Computed values

* Cd2Hg2S3Se [Pmm2], 2 + 2 superlattice: PBE+D3(BJ) computed band gap 0.00 eV
* DyRuSi [Pnma]: PBE shear modulus G 52 GPa, E-modulus 139 GPa